crystal	space group	case	theory	cubic forces at classical thermal displacements percent of harmonic	four phonon percent of heat carrying phonons scattering	tunnelling percent of conductivity
MgHfWO$_{6}$	No. 102	calculated at 300 K	r2SCAN	14	9	8
Ba$_{2}$GeSe$_{4}$	No. 40	calculated at 300 K	r2SCAN+rVV10	21	13	24
AgInTeSe	I212121	at 300 K	r2SCAN+rVV10	25	35	15
perovskite TbRhO$_{3}$	-	calculated at 300 K	r2SCAN	15	19	6